{"compound": "InCoFeTa", "space_group": "F-43m, cubic", "method": "r2SCAN+SOC", "magnetic anisotropy constant [MJ/m³]": -1.15, "magnetic anisotropy energy [meV per magnetic atom]": -0.21}